{"formula": "cubic NaBaScWO6", "sg": "F-43m", "xc": "r2SCAN", "conventional cell volume [Å³]": 525.4, "number of atoms in the cell": 40}
{"formula": "orthorhombic PbBiO2Cl", "sg": "Cmcm", "xc": "AM05", "unit cell volume (20 atoms) [Å³]": 392.6, "volume per atom [Å³]": 19.63}
{"formula": "tetragonal MnFe2Pd", "sg": "P4/mmm", "xc": "r2SCAN", "unit cell volume [Å³]": 107.4, "number of formula units Z": 2}
{"formula": "orthorhombic CsSnCl3", "sg": "Pnma", "xc": "Hartree-Fock", "unit-cell volume (20 atoms) [Å³]": 774.3}
{"formula": "monoclinic KLaNbMoO6", "sg": "C2/m", "xc": "HSE06", "volume of the conventional unit cell [Å³]": 518.8, "number of atoms in the cell": 40}
{"formula": "AsO2", "sg": "Pmna", "xc": "rev-vdW-DF2", "conventional cell volume [Å³]": 165.2, "number of formula units Z": 4, "volume per atom [Å³]": 13.77}
{"formula": "tetragonal YIrGa4Al", "sg": "P4/mmm", "xc": "r2SCAN", "cell volume [Å³]": 126.6, "number of atoms in the cell": 7, "volume per atom [Å³]": 18.09}
{"formula": "monoclinic RbMn4CrS8", "sg": "Cm", "xc": "SevenNet-l3i5 (machine-learned potential)", "cell volume [Å³]": 495.8, "number of formula units Z": 2}
{"formula": "NaZnAs", "sg": "P-6m2", "xc": "LDA", "volume of the conventional unit cell (3 atoms) [Å³]": 64.04, "volume per atom [Å³]": 21.35}
{"formula": "rhombohedral GdCo12B6", "sg": "R-3m", "xc": "r2SCAN", "unit cell volume (hexagonal axes, 57 atoms) [Å³]": 558.0, "volume per atom [Å³]": 9.790}
{"formula": "rhombohedral Y2Rh3Ge", "sg": "R-3m", "xc": "PET-OMat-S (machine-learned potential)", "unit cell volume (hexagonal axes) [Å³]": 323.7, "number of atoms in the cell": 18}
{"formula": "cubic MgTiRhGa", "sg": "F-43m", "xc": "optB88-vdW", "unit-cell volume [Å³]": 244.9, "number of atoms in the cell": 16}
{"formula": "SrCaMgPAs", "sg": "Cmc21", "xc": "PBEsol", "unit cell volume (20 atoms) [Å³]": 506.3}
{"formula": "rhombohedral NaLiTaNbO6", "sg": "R3", "xc": "SevenNet-0 (machine-learned potential)", "unit cell volume (hexagonal axes) [Å³]": 355.3, "number of formula units Z": 3}
{"formula": "monoclinic CmAu2Ge2", "sg": "P21/m", "xc": "r2SCAN", "unit cell volume [Å³]": 204.0, "number of atoms in the cell": 10}
{"formula": "PtGe4S3Te2", "sg": "I4mm", "xc": "SevenNet-0 (machine-learned potential)", "volume of the conventional unit cell (Z = 2) [Å³]": 471.6}
{"formula": "cubic ZrV3N4", "sg": "Pm-3m", "xc": "PBEsol", "unit cell volume (8 atoms) [Å³]": 75.68, "volume per atom [Å³]": 9.460}
{"formula": "EuNi3Ga2", "sg": "P6/mmm", "xc": "PBE+U", "conventional cell volume [Å³]": 284.4, "number of formula units Z": 3}
{"formula": "orthorhombic Ti4MoGeSi2", "sg": "Imm2", "xc": "PBEsol", "unit cell volume (16 atoms) [Å³]": 235.8}
{"formula": "wurtzite CdS", "sg": "P63mc", "xc": "MS2", "conventional cell volume (Z = 2) [Å³]": 101.0, "volume per atom [Å³]": 25.25}
{"formula": "monoclinic La5Nb2O12", "sg": "C2/m", "xc": "PBEsol", "conventional cell volume [Å³]": 578.2, "number of formula units Z": 2}
{"formula": "orthorhombic NbTaSi4", "sg": "Pmma", "xc": "PBE", "volume of the unit cell [Å³]": 182.7, "number of formula units Z": 2}
{"formula": "Rb2ScAgCl6", "sg": "Fm-3m", "xc": "HSE06", "unit cell volume [Å³]": 1139, "number of atoms in the cell": 40}
{"formula": "CaZnO2", "sg": "Cmmm", "xc": "MACE-MPA-0 (machine-learned potential)", "volume of the conventional unit cell [Å³]": 251.1, "number of formula units Z": 4, "volume per atom [Å³]": 15.69}
{"formula": "tetragonal CsCdI2Br", "sg": "P4/mmm", "xc": "PBEsol", "cell volume [Å³]": 191.3, "number of atoms in the cell": 5, "volume per atom [Å³]": 38.26}
{"formula": "cubic NaTiO2", "sg": "Fd-3m", "xc": "r2SCAN", "unit cell volume (64 atoms) [Å³]": 676.5}
{"formula": "monoclinic Ni4CuAgAl6", "sg": "C2/m", "xc": "r2SCAN", "conventional cell volume (24 atoms) [Å³]": 303.1}
{"formula": "tetragonal Ti3Al5", "sg": "P4/mmm", "xc": "r2SCAN", "cell volume V (8 atoms) [Å³]": 126.6}
{"formula": "monoclinic La4Ir2Sn3Ge2", "sg": "C2/m", "xc": "r2SCAN", "volume of the conventional unit cell [Å³]": 565.8, "number of atoms in the cell": 22, "volume per atom [Å³]": 25.72}
{"formula": "FePt4Pd4", "sg": "I4/mmm", "xc": "PBEsol", "unit cell volume [Å³]": 261.1, "number of atoms in the cell": 18, "volume per atom [Å³]": 14.50}
{"formula": "Mg2RhSi", "sg": "P63/mmc", "xc": "MACE-MPA-0 (machine-learned potential)", "cell volume (Z = 2) [Å³]": 135.1}
{"formula": "rhombohedral Li3CuF6", "sg": "R-3", "xc": "r2SCAN+U", "unit cell volume (hexagonal axes) [Å³]": 598.2, "number of atoms in the cell": 60, "volume per atom [Å³]": 9.970}